Simulation summary

barium lanthanum ruthenium oxide (Ba2LaRuO6) (space group R-3) / SevenNet-0 (machine-learned potential) (remark: not the ground state) / unit-cell volume (hexagonal axes): 484.1 Å³ / number of atoms in the cell: 30
Ca2As2O7 (space group Fd-3m) / HSE / conventional cell volume (88 atoms): 935.4 Å³ / volume per atom: 10.63 Å³
AlVSiBO6 (space group C2) / r²SCAN+U / unit-cell volume (40 atoms): 355.6 Å³ / volume per atom: 8.890 Å³
TiCoAgAl intermetallic (space group I-4m2) / EAM (force field) / volume of the unit cell (8 atoms): 125.4 Å³
Y4GaSb (space group I4mm) / r²SCAN / unit-cell volume: 331.9 Å³ / number of atoms in the cell: 12
PdSe2Cl2 (space group C2/m) / r²SCAN+rVV10 / unit cell volume (10 atoms): 225.4 Å³ / volume per atom: 22.54 Å³
HgC2H6 (space group Pnnm) / r²SCAN+D3 / unit cell volume (Z = 2): 193.3 Å³ / volume per atom: 10.74 Å³
gallium aluminum telluride (GaAlTe2) (space group I4/mcm) / r²SCAN+rVV10 / unit cell volume: 451.7 Å³ / number of formula units Z: 4
Ag2CuGeS4 (space group I-4) / HSE12s / unit cell volume: 337.0 Å³ / number of formula units Z: 2
potassium platinum scandium oxide (KPt2ScO6) (space group Cmcm) / r²SCAN / cell volume V (40 atoms): 639.2 Å³
niobium nickel tin silicide (Nb8Ni2SnSi) (space group P422) / PET-OMat-S (machine-learned potential) / unit-cell volume: 205.5 Å³ / number of formula units Z: 1 / volume per atom: 17.13 Å³
Sc2TiN3 (space group I4/mmm) / SevenNet-0 (machine-learned potential) / cell volume V (12 atoms): 129.5 Å³
UZrPN2 (space group P3m1) / r²SCAN / unit cell volume: 77.45 Å³ / number of formula units Z: 1
Cr4GeSiC2 (space group P-6m2) / r²SCAN / unit cell volume: 90.48 Å³ / number of formula units Z: 1
manganese titanium oxide (Mn2TiO6) (space group P42/mnm) / r²SCAN / volume of the conventional unit cell (Z = 2): 172.6 Å³
GdYPd6In intermetallic (space group P3m1) / HSE / cell volume V (Z = 1): 171.0 Å³
lithium cobalt germanide (LiCo2Ge) (space group Fm-3m) / GGA-PBE / conventional cell volume: 175.7 Å³ / number of atoms in the cell: 16
hafnium cobalt germanide (HfCo4Ge3) (space group I4/mmm) / AM05 / conventional cell volume: 198.9 Å³ / number of formula units Z: 2 / volume per atom: 12.43 Å³
tantalum vanadium silicide (TaV4Si3) (space group I4/mcm) / GGA-PBEsol / unit cell volume (32 atoms): 433.1 Å³
La2YSbP (space group Pmc21) / r²SCAN / unit-cell volume (10 atoms): 288.1 Å³
calcium magnesium phosphide (CaMg2P2) (space group P-3m1) / HSE / unit-cell volume: 107.7 Å³ / number of atoms in the cell: 5 / volume per atom: 21.54 Å³
Hf3Zr3GaBi2 intermetallic (space group P-62m) / HSE / cell volume V (Z = 1): 200.5 Å³ / volume per atom: 22.28 Å³
FeCoMn4 intermetallic (space group P21/m) / r²SCAN (remark: doubtful) / unit cell volume: 158.0 Å³ / number of formula units Z: 2 / volume per atom: 13.17 Å³
Ni2Cu intermetallic (space group Immm) / EAM (force field) / unit cell volume (Z = 2): 67.16 Å³